Computed values

monoclinic TiNb2O7 (Cm) by r2SCAN → average electron effective mass 0.91 mₑ
orthorhombic Al2SSe2 (Imm2) by r2SCAN+D3(BJ) (remark: doubtful: two programs disagree under rev-vdW-DF2) → average electron effective mass 0.37 mₑ
triclinic MgZn2SSeTe (P1) by rMS-RPBEl → average electron effective mass 0.17 mₑ
C10H6CoN6NaO8 (P-1) by r2SCAN+rVV10 → average electron effective mass 9.10 mₑ
tetragonal FrTcF8 (P4/nmm) by r2SCAN → average electron effective mass 12.00 mₑ
hexagonal RbAlSi (P63/mmc) by PBEsol+SOC (remark: doubtful: the gap is so narrow that the bands may be inverted) → average electron effective mass 0.23 mₑ
triclinic C11H8Cl2N2O2 (P-1) by r2SCAN+rVV10 → average electron effective mass 2.90 mₑ
Li2PtCl4 (P4/mmm) by r2SCAN → average electron effective mass 0.74 mₑ
Cs2KNaOI2 (Immm) by PBEsol → average electron effective mass 0.35 mₑ
monoclinic BeMg2Te2Se (Cm) by mBEEF → average electron effective mass 0.28 mₑ
trigonal PbMgCdF6 (P-31c) by r2SCAN → average electron effective mass 0.69 mₑ
rhombohedral C12H12CrO6 (R3) by optB86b-vdW (remark: doubtful: the result may have an error that comes from the set-up or the analysis) → average electron effective mass 5.19 mₑ
monoclinic KNdW2O8 (C2/m) by r2SCAN → average electron effective mass 3.20 mₑ
orthorhombic Ca5SiO4(AsO4)2 (P212121) by r2SCAN → average electron effective mass 0.54 mₑ
tetragonal FeSn2Te2F2 (P-4m2) by r2SCAN → average electron effective mass 0.72 mₑ
rhombohedral Na3Sc3VO8 (R-3m) by r2SCAN+U → average electron effective mass 8.90 mₑ
ilmenite CdTiO3 by r2SCAN → average electron effective mass 2.30 mₑ
Y2H2ClI3 (P3m1) by r2SCAN+D3(BJ) → average electron effective mass 1.00 mₑ
tetragonal NaMnScF6 (P42nm) by r2SCAN+U → average electron effective mass 3.50 mₑ
Zn3SSeTe (Imm2), +3% uniaxial strain along [010], other dimensions held by PBEsol → average electron effective mass 0.10 mₑ
monoclinic ordered Sr0.5Ca1.5MgSe3 (C2) by r2SCAN (remark: doubtful) → average electron effective mass 0.41 mₑ
TlAlThS4 (P21/m) by r2SCAN+rVV10 → average electron effective mass 1.70 mₑ
tetragonal ordered PbS0.25Se0.5Te0.25 (P-4m2) by HSE06 (remark: doubtful) → average electron effective mass 0.53 mₑ
tetragonal La3Si6N11 (P4bm) by r2SCAN → average electron effective mass 2.60 mₑ
rhombohedral KScC2O6 (R-3), lattice fixed to that of KTlC2O6 by r2SCAN → average electron effective mass 1.43 mₑ
rhombohedral Cs2LuScSe4 (R-3m) by r2SCAN → average electron effective mass 0.64 mₑ
monoclinic ZrSnPtS6 (Cm) by HSE06+D3(BJ) → average electron effective mass 0.85 mₑ
triclinic TlBi2Cl7 (P-1) by r2SCAN+rVV10 → average electron effective mass 1.40 mₑ
ZnIn2SnN4 (I-4) by HISS → average electron effective mass 0.14 mₑ
NaGdTe2 (R-3m) by r2SCAN+rVV10 → average electron effective mass 0.55 mₑ
rhombohedral Sr2AuO2F (R-3m) by r2SCAN → average electron effective mass 0.73 mₑ
ScCa2TaO6 (Fm-3m) by PBEsol → average electron effective mass 0.53 mₑ